{"formula": "PrRu3Si2", "sg": "P6/mmm", "xc": "GGA-PBE", "crystal density [g/cm^3]": 8.28, "decomposition energy (negative if stable) [meV atom⁻¹]": 101, "total density of states (TDOS) at EF [per eV per atom]": 1.01}
{"formula": "Sr2ScO3Cl", "sg": "P4/nmm", "xc": "r²SCAN+rVV10", "remark": "or more", "effective hole mass mh* along the direction of largest mass [m₀]": 50}